First-principles data

Task: estimate the HSE06 result for B2IrRuSc [I-4m2].
Answer: min. optical phonon freq. at Γ (imag. as negative) 151.1 cm^-1

Task: estimate the r2SCAN result for Hf2S5Se3Ta2 [P3m1] (P = 1.5 GPa).
Answer: electronic density of states near the Fermi level (within about 0.4 eV) 0.328 states/eV per atom

Task: estimate the r2SCAN result for B5BaF3O7 [Cmc2_1] (remark: signs depend on the cell's orientation).
Answer: Pockels tensor component r51 (electronic part) 0.78 pm/V, Pockels tensor component r13 (electronic part) 0.76 pm/V, Pockels tensor component r33 (electronic part) -0.66 pm/V, Pockels tensor component r42 (electronic part) -0.33 pm/V and Pockels tensor component r23 (electronic part) -0.37 pm/V

Q: What does HSE06, corrected for spin-orbit coupling give for PbAlO(BO3) [Pnma]?
A: The formation enthalpy is -2.35 eV atom⁻¹.